DFT results

1. CaY3Sb4 (P2/c): r2SCAN+rVV10 mean atoms-in-molecules (AIM) basin volume for Ca 14.6 Å3, mean atoms-in-molecules (AIM) basin volume for Y 17.0 Å3, mean atoms-in-molecules (AIM) basin volume for Sb 43.9 Å3
2. Pb2Sn2SeSTe2 (#6): vdW-DF-cx E_mix (ref. PbSnSTe and PbSnSeTe, both P21/m) 2.873 meV atom⁻¹
3. Ni31Si12 (#150): BLYP polycrystalline shear modulus G 48.2 GPa, Young's modulus of a randomly oriented polycrystal 131 GPa, isotropic Poisson ratio ν 0.365, C11 234 GPa, C12 138 GPa, C13 126 GPa; vs experimental value: Ni31Si12 (P321): Young's modulus = 177 GPa (average for polycrystalline thin film)
4. Sr3Si2B6O16 (#2): r2SCAN phonon cutoff frequency 1456 cm-1, highest zone-centre LO frequency 1446 cm-1, average phonon wavenumber 578 cm-1, ΘD from the first moment of the phonon DOS 1109 K, maximum phonon gap 76 cm-1, energy of zero-point lattice vibrations 107.5 meV atom⁻¹
5. AlCr4Se8 (F-43m), at 300 K: r2SCAN third-order anharmonic force in classically sampled thermal configurations as a percent of the harmonic force 19, 4ph percentage of the scattering rate of heat-carrying modes 6, coherences' conductivity κC as a percentage of total lattice thermal conductivity 2
6. Tl4Ce3PuSe8 (#166): r2SCAN+rVV10 atomization energy per atom 4.51 eV per atom, density 7.14 g/cm3, formation enthalpy with spin-orbit coupling -1.485 eV per atom
7. AgYZn4 (#191): MACE-MPA-0 (machine-learned potential) frequency of the lowest Γ-point optical mode (negative values denote imaginary frequencies) 60.11 cm-1
8. Zn17Al2 (#166): r2SCAN 400–700 nm absorption cross section per volume of a sphere in water in the small-particle limit 5.2 μm²/μm³, 700–1350 nm absorption cross section per volume of a sphere in water in the small-particle limit 1.5 μm²/μm³
9. CrFeNi (#107): r2SCAN density of states at the Fermi level 0.39 per eV per atom
10. SnGe4SSe4 (R3m), -3% uniaxial strain along [0001]: HSE06 theoretical energy band gap 0.6 eV
11. ZnGa2SiN4 (I-42m), (102) surface: r2SCAN surface energy 2.2 J m⁻²
12. C6H11NO2 (#2), ε_[010] = +1.5%, uniaxial: r2SCAN+D3(BJ) (remark: doubtful: a label or description may not fit the structure that was computed) directionally averaged hole effective mass (harmonic mean) 4.246 m_0, uniaxial stress (+ tensile, − compressive) 0.104 GPa